DFT results

Formula & Space group & Theory & Result \\
\hline
lithium strontium oxide (Li$_{2}$SrO$_{2}$) & P$\bar{3}$m1, no. 164 & DFT-r2SCAN & unit-cell volume (Z = 1) 59.81 Å³ \\
At$_{2}$Ca & P$\bar{3}$m1, no. 164 & r²SCAN+rVV10 & unit-cell volume (Z = 1) 129.9 Å³; volume per atom 43.30 Å³ \\
lithium magnesium gallium sulfide (LiMg$_{2}$GaS$_{4}$) & I$\bar{4}$2m, no. 121 & DFT-PBEsol & unit-cell volume 340.0 Å³; number of atoms in the cell 16 \\
intermetallic TiPd$_{2}$Cd & P4/mmm, no. 123 & PET-OMAD-S (machine-learned potential) & unit-cell volume 64.28 Å³; number of atoms in the cell 4 \\
S$_{2}$TeZn$_{3}$ & Cc, no. 9 & DFT-HSE06 & unit-cell volume 544.1 Å³; number of atoms in the cell 24 \\
Nb$_{9}$PS$_{8}$ & P$\bar{6}$m2, no. 187 & DFT-r2SCAN & unit-cell volume 281.9 Å³; number of atoms in the cell 18 \\
O$_{6}$Si$_{2}$Ti & C2/c, no. 15 & r²SCAN+rVV10 & unit-cell volume (36 atoms) 415.1 Å³; volume per atom 11.53 Å³ \\
cesium rubidium gallium fluoride (CsRb$_{2}$GaF$_{6}$) & P$\bar{1}$, no. 2 & DFT-r2SCAN & unit-cell volume 194.1 Å³; number of atoms in the cell 10 \\
intermetallic Zn$_{4}$In & Cmcm, no. 63 & DFT-r2SCAN & unit-cell volume (Z = 4) 336.6 Å³ \\
Zr4SnC2Sb & P-6m2 & DFT-r2SCAN & unit-cell volume (Z = 1) 144.5 Å³ \\
zinc-blende InP & - & DFT-PBE & unit-cell volume 210.3 Å³; number of atoms in the cell 8; volume per atom 26.28 Å³ \\
scandium rhodium oxide (ScRh$_{3}$O$_{6}$) & C2/m, no. 12 & DFT-r2SCAN & unit-cell volume (20 atoms) 228.4 Å³ \\
hafnium tungsten oxide (HfWO$_{5}$) & P$\bar{1}$, no. 2 & HSE06+D3 & unit-cell volume (Z = 10) 837.9 Å³ \\
MoO3 & P4/nmm & DFT-r2SCAN & unit-cell volume (Z = 2) 113.7 Å³; volume per atom 14.21 Å³ \\
intermetallic Rb$_{2}$Pd$_{2}$TlBi & Pm, no. 6 & DFT-PBEsol & unit-cell volume 191.0 Å³; number of atoms in the cell 6 \\
zirconium molybdenum oxide (ZrMo$_{3}$O$_{8}$) & P3m1, no. 156 & DFT-r2SCAN & unit-cell volume 139.0 Å³; number of atoms in the cell 12 \\
Zr3N4 & R-3m & r²SCAN+rVV10 & unit-cell volume (hexagonal axes, 21 atoms) 257.0 Å³ \\
intermetallic HfZn$_{2}$Al & P4/mmm, no. 123 & DFT-PBEsol & unit-cell volume (Z = 1) 63.48 Å³ \\
strontium cadmium bismuth arsenide (Sr$_{2}$CdBiAs) & Cmc2$_{1}$, no. 36 & r²SCAN+rVV10 & unit-cell volume (20 atoms) 623.2 Å³ \\
francium gold sulfide (FrAuS) & Cmcm, no. 63 & DFT-r2SCAN & unit-cell volume (12 atoms) 430.1 Å³ \\
niobium aluminum carbide (Nb$_{3}$Al$_{2}$C) & P4$_{1}$32, no. 213 & DFT-r2SCAN & unit-cell volume 357.1 Å³; number of formula units Z 4 \\
rubidium sodium magnesium selenide (RbNaMgSe$_{2}$) & I$\bar{4}$m2, no. 119 & mBEEF & unit-cell volume 293.5 Å³; number of atoms in the cell 10 \\
titanium boride (TiB) & Pnma, no. 62 & r²SCAN+rVV10 & unit-cell volume (Z = 4) 84.40 Å³; volume per atom 10.55 Å³ \\
γ-TeO2 & P212121 & DFT-PBE & unit-cell volume 201.8 Å³; number of formula units Z 4; volume per atom 16.82 Å³ \\